First-principles data

Ti2Sn3S7Se3 in #156, uniaxial [11-20] strain of -1.5% by revPBE0 (remark: doubtful: the cells may differ in a second way, such as a distortion that only some of them made, so their differences needn't come from the stated change) → calculated lowest direct bandgap 1.597 eV
AlGa2NAs2 in #44, uniaxial [100] strain of +2.25% by M08-SO → calculated lowest direct bandgap 2.659 eV
AuGaTe2 in #1, (001) biaxial strain, ε = -1% by r²SCAN+D3(BJ) → calculated lowest direct bandgap 1.018 eV
B4N2AsP in Pm by HSE06 (remark: doubtful) → calculated lowest direct bandgap 1.067 eV
NaSrCaInBr6 in #146, same cell size and shape as NaCaCdInBr6 by r2SCAN → calculated lowest direct bandgap 3.372 eV
InGa5P5Sb in P3m1 by HSE06 → calculated lowest direct bandgap 0.491 eV
GaB2N3 in P3m1 by HSE06 → calculated lowest direct bandgap 5.050 eV
K2NiF4-type Ca2SiO4 in #139, uniaxial [110] strain of +2.4%, laterally clamped by PBEsol+D3(BJ) → calculated lowest direct bandgap 5.002 eV
ordered AlP0.5As0.5 in #26 by DD-RSH-CAM → calculated lowest direct bandgap 2.545 eV
GaAl4N2P3 in I-4m2, +0.8% biaxial strain in the (001) plane by HISS+SOC → calculated lowest direct bandgap 1.057 eV, strain energy 1.191 meV per atom, mean biaxial stress (tension positive) 1.501 GPa
CaPtAs2O8 in C2/m, +1% biaxial strain in the (001) plane by PBE0 → calculated lowest direct bandgap 4.234 eV, strain energy 1.157 meV per atom, mean biaxial stress (tension positive) 1.416 GPa
In3NbS4 in #217 by HSE06 → calculated lowest direct bandgap 2.626 eV